Simulation summary

When Ca4 In2 O1 (No. 141) is calculated with DFT (r2SCAN), the distance between the nearest calcium and oxygen atoms is 2.34 Å and the shortest In–In distance is 3.24 Å.

We ran DFT (r2SCAN) on As2 La1 Pd2 (No. 129) and found that its distance between the nearest palladium and arsenic atoms is 2.48 Å and its distance between the nearest lanthanum and arsenic atoms is 3.33 Å.

When Al17 W4 (No. 15) is calculated with DFT (r2SCAN), the shortest Al–Al distance is 2.57 Å and the distance between the nearest tungsten and aluminum atoms is 2.63 Å.

When Cr3 O12 Tl2 (No. 60) is calculated with DFT (r2SCAN), the distance between the nearest chromium and oxygen atoms is 1.56 Å and the distance between the nearest thallium and oxygen atoms is 2.20 Å.

We ran DFT (r2SCAN) on Ag1 Pd1 Rh1 Sn1 (No. 216) and found that its distance between the nearest palladium and silver atoms is 2.76 Å, its distance between the nearest rhodium and silver atoms is 2.76 Å and its distance between the nearest rhodium and tin atoms is 2.76 Å.

When Cl3 Ge1 Tl1 (No. 11) is calculated with r²SCAN+rVV10, the distance between the nearest germanium and chlorine atoms is 2.31 Å and the distance between the nearest thallium and chlorine atoms is 3.25 Å.

When Ga2 La1 Mg1 (No. 62) is calculated with DFT (r2SCAN), the shortest Ga–Ga distance is 2.48 Å, the distance between the nearest magnesium and gallium atoms is 2.74 Å and the distance between the nearest lanthanum and gallium atoms is 3.22 Å.

When Co2 Fe5 (No. 12) is calculated with DFT (r2SCAN), the distance between the nearest iron and cobalt atoms is 2.43 Å and the shortest Fe–Fe distance is 2.46 Å.

When AuCu3-type UIr$_{3}$ is calculated with DFT (r2SCAN), the distance between the nearest uranium and iridium atoms is 2.85 Å.

We ran r²SCAN+rVV10 on Rb2HgUCl6 (P21/m) and found that its distance between the nearest uranium and chlorine atoms is 2.61 Å, its distance between the nearest rubidium and chlorine atoms is 3.25 Å and its distance between the nearest mercury and chlorine atoms is 3.34 Å.

When Au1 La1 Si3 Y1 (No. 69) is calculated with DFT (r2SCAN), the shortest Si–Si distance is 2.31 Å, the distance between the nearest gold and silicon atoms is 2.41 Å, the distance between the nearest yttrium and silicon atoms is 3.13 Å and the distance between the nearest lanthanum and silicon atoms is 3.23 Å.

When Mo1 O8 Sc1 Sr4 (No. 10) is calculated with r²SCAN+U, the distance between the nearest molybdenum and oxygen atoms is 1.93 Å, the distance between the nearest scandium and oxygen atoms is 2.06 Å and the distance between the nearest strontium and oxygen atoms is 2.39 Å.

We ran r²SCAN+rVV10 on demicheleite-(Cl) (bismuth sulfochloride) and found that its distance between the nearest bismuth and sulfur atoms is 2.62 Å and its distance between the nearest bismuth and chlorine atoms is 2.91 Å.

When K2MnI2Cl2 (C2/m) is calculated with r²SCAN+U+rVV10, the distance between the nearest manganese and chlorine atoms is 2.38 Å, the distance between the nearest potassium and chlorine atoms is 3.01 Å and the distance between the nearest manganese and iodine atoms is 3.07 Å.

We ran DFT (r2SCAN) on BiInSnO6 (P42nm) and found that its distance between the nearest tin and oxygen atoms is 2.07 Å, its distance between the nearest bismuth and oxygen atoms is 2.10 Å and its distance between the nearest indium and oxygen atoms is 2.14 Å.

We ran DFT (r2SCAN) on Mg2 O3 Zn1 (No. 164) and found that its distance between the nearest magnesium and oxygen atoms is 2.10 Å and its distance between the nearest zinc and oxygen atoms is 2.13 Å.

We ran DFT (r2SCAN) on Ca1 Ge1 Ru1 (No. 129) and found that its distance between the nearest ruthenium and germanium atoms is 2.48 Å and its distance between the nearest calcium and ruthenium atoms is 3.00 Å.

We ran DFT (r2SCAN) on Rb2Sc2In2O7 (P-31m) and found that its distance between the nearest indium and oxygen atoms is 2.03 Å, its distance between the nearest scandium and oxygen atoms is 2.13 Å and its distance between the nearest rubidium and oxygen atoms is 3.07 Å.

When Mn$_{5}$(SO$_{3}$)$_{2}$(SO$_{4}$)(OH)$_{4}$·2H$_{2}$O (No. 11) is calculated with r²SCAN+U, the distance between the nearest hydrogen and oxygen atoms is 0.97 Å, the distance between the nearest sulfur and oxygen atoms is 1.48 Å and the distance between the nearest manganese and oxygen atoms is 2.09 Å.

When Ag1 Al1 Cd1 Te3 (No. 8) is calculated with r²SCAN+rVV10, the distance between the nearest aluminum and tellurium atoms is 2.57 Å, the distance between the nearest silver and tellurium atoms is 2.75 Å and the distance between the nearest cadmium and tellurium atoms is 2.79 Å.

When Ba2 Ga6 Pd1 Ru1 (No. 166) is calculated with DFT (r2SCAN), the distance between the nearest ruthenium and gallium atoms is 2.44 Å, the distance between the nearest palladium and gallium atoms is 2.54 Å and the distance between the nearest barium and gallium atoms is 3.50 Å.

When Li5NbO5 (C2/m) is calculated with DFT (r2SCAN), the distance between the nearest lithium and oxygen atoms is 1.93 Å and the distance between the nearest niobium and oxygen atoms is 1.98 Å.

When Ba2Pd2Si (Fdd2) is calculated with DFT (r2SCAN), the distance between the nearest palladium and silicon atoms is 2.53 Å and the distance between the nearest barium and palladium atoms is 3.20 Å.

We ran DFT (r2SCAN) on Ag2 As1 Mg1 S4 (No. 82) and found that its distance between the nearest arsenic and sulfur atoms is 2.34 Å, its distance between the nearest magnesium and sulfur atoms is 2.45 Å and its distance between the nearest silver and sulfur atoms is 2.54 Å.

We ran r²SCAN+rVV10 on C$_{13}$H$_{8}$Co$_{2}$MoO$_{7}$ (No. 2) and found that its distance between the nearest hydrogen and carbon atoms is 1.08 Å, its distance between the nearest carbon and oxygen atoms is 1.14 Å, its shortest C–C distance is 1.41 Å, its distance between the nearest cobalt and carbon atoms is 1.74 Å and its distance between the nearest molybdenum and carbon atoms is 2.04 Å.

We ran DFT (r2SCAN) on Sc3PtZn (Cmcm) and found that its distance between the nearest scandium and zinc atoms is 2.82 Å and its distance between the nearest scandium and platinum atoms is 2.83 Å.

When Cr1 S6 Tl2 U2 (No. 12) is calculated with r²SCAN+rVV10, the distance between the nearest chromium and sulfur atoms is 2.48 Å, the distance between the nearest uranium and sulfur atoms is 2.73 Å and the distance between the nearest thallium and sulfur atoms is 3.16 Å.

When Y5Mn2Te2 (Cmcm) is calculated with r²SCAN+rVV10, the shortest Mn–Mn distance is 2.44 Å, the distance between the nearest yttrium and manganese atoms is 3.01 Å and the distance between the nearest yttrium and tellurium atoms is 3.16 Å.

When Ca1 Ga4 Sr1 (No. 44) is calculated with DFT (r2SCAN), the shortest Ga–Ga distance is 2.64 Å, the distance between the nearest calcium and gallium atoms is 3.08 Å and the distance between the nearest strontium and gallium atoms is 3.15 Å.

When CuCl$_{2}$·2H$_{2}$O (No. 53) is calculated with r²SCAN+rVV10, the distance between the nearest oxygen and hydrogen atoms is 0.98 Å, the distance between the nearest copper and oxygen atoms is 1.92 Å and the distance between the nearest hydrogen and chlorine atoms is 2.15 Å.

We ran DFT (r2SCAN) on Al4 Au1 Gd1 Ge2 (No. 166) and found that its distance between the nearest gold and aluminum atoms is 2.56 Å, its distance between the nearest aluminum and germanium atoms is 2.58 Å and its distance between the nearest gadolinium and germanium atoms is 3.00 Å.

When Au1 Ca2 Pt1 (No. 11) is calculated with DFT (r2SCAN), the distance between the nearest platinum and gold atoms is 2.81 Å and the distance between the nearest calcium and platinum atoms is 3.02 Å.